| compound | space group | theory | high-frequency edge of the phonon DOS [cm-1] | maximum ωLO(Γ) [cm-1] | average phonon wavenumber [cm-1] | Debye temperature θD from the average phonon frequency [K] | largest frequency gap in the phonon band structure [cm-1] | ZPE [meV per atom] |
|---|---|---|---|---|---|---|---|---|
| Zn3MnTe4 | P-43m | r²SCAN+rVV10 | 213 | 212 | 128 | 245 | 23 | 23.8 |